Computed values

According to HSE06, tilasite (AsCaFMgO4) (temperature: 300) has a HSE06 lattice thermal conductivity κ_lat in the c direction at 300 K from the phonon Boltzmann equation of 1.89 W m⁻¹ K⁻¹.

According to r²SCAN+rVV10, Bi2Sc5 in Cmcm has a mass per unit volume of 6.26 g/cm³, a signed distance to the hull of all other phases (positive above) of 17 meV/atom, a cohesion energy of 4.29 eV atom⁻¹ and a density of states at the Fermi level of 0.84 per eV per atom.

At the r2SCAN level, AlBa3Sn2 in Pnma shows a zz component of the Al electric-field-gradient tensor in its principal axis system of 0.62 ×10²¹ V/m², an electric field gradient asymmetry η at the aluminum nucleus of 0.53, a size of the Al NMR quadrupolar coupling CQ of 2.21 MHz and a highest Al NQR frequency of 0.632 MHz.

According to r2SCAN, GaO4Pt in I4_1md has a zz component of the Ga electric-field-gradient tensor in its principal axis system of 3.82 ×10²¹ V/m², an electric field gradient asymmetry η at the gallium nucleus of 0.37, a size of the Ga NMR quadrupolar coupling CQ of 15.8 MHz and a highest Ga NQR frequency of 8.07 MHz.